r2SCAN+U run on HfV₃O₉ (#9) finished: E_above_hull = 51 meV per atom, crystal density = 3.61 g/cm³, ΔHf (incl. SOC) = -2.684 eV per atom